Calculated properties

At the HSE level, YSc2AlN4 in R-3m (+0.8% biaxial strain in the (10-10) plane) shows a lowest zone-center optical phonon frequency (negative if imaginary) of 130.6 cm-1.

According to GGA-PBEsol, AgF2 in P2_1/c (-0.5% biaxial strain in the (001) plane) has a lowest zone-center optical phonon frequency (negative if imaginary) of 54.77 cm-1.

At the HSE level, Sc2Pt3Zn in P-3m1 shows a lowest zone-center optical phonon frequency (negative if imaginary) of 48.62 cm-1.

At the r²SCAN level, LiVO3 in Cm shows a lowest zone-center optical phonon frequency (negative if imaginary) of 38.55 cm-1, a ⟨ε_∞⟩ of 2.792 and an isotropically averaged refractive index n(λ → ∞) of 1.671.

At the r²SCAN level, CsHBrI in Pm shows a lowest zone-center optical phonon frequency (negative if imaginary) of 27.06 cm-1, a ⟨ε_∞⟩ of 2.645 and an isotropically averaged refractive index n(λ → ∞) of 1.626.

According to rVV10, NbOCl2Br in C2/m has a lowest zone-center optical phonon frequency (negative if imaginary) of -111.0 cm-1.

According to PBEsol+D4, H3SBr in R3m (-1.5% uniaxial strain along [1-100]) has a lowest zone-center optical phonon frequency (negative if imaginary) of 123.4 cm-1.

At the GGA-PBEsol level, Sr2Fe2OS2Cl2 in I4/mmm (+1% uniaxial strain along [001]) shows a lowest zone-center optical phonon frequency (negative if imaginary) of -52.09 cm-1.

According to GGA-PBEsol, TaCu2 in I4/mmm has a lowest zone-center optical phonon frequency (negative if imaginary) of 141.7 cm-1.

At the SevenNet-0 (machine-learned potential) level, FeCuAl in P4/nmm shows a lowest zone-center optical phonon frequency (negative if imaginary) of 111.4 cm-1.

According to r²SCAN, Ni2In in Fd-3m (on the lattice of Cu2In) has a lowest zone-center optical phonon frequency (negative if imaginary) of 73.36 cm-1.

According to PET-OMAD-S (machine-learned potential), CaCdAl4 in F-43m has a lowest zone-center optical phonon frequency (negative if imaginary) of 63.41 cm-1.

According to PET-OMAD-S (machine-learned potential), ordered Ge0.625Si0.375 in Amm2 has a lowest zone-center optical phonon frequency (negative if imaginary) of 61.44 cm-1.

According to EAM (force field), Pt5Al7 in Amm2 has a lowest zone-center optical phonon frequency (negative if imaginary) of 59.25 cm-1.

According to PET-OMat-S (machine-learned potential), HfNbMn2 in P4/mmm has a lowest zone-center optical phonon frequency (negative if imaginary) of 93.43 cm-1.

At the PET-MAD-S 1.6 (machine-learned potential) level, La2AgIn3 in P3m1 (at 4.5 GPa) shows a lowest zone-center optical phonon frequency (negative if imaginary) of 79.13 cm-1.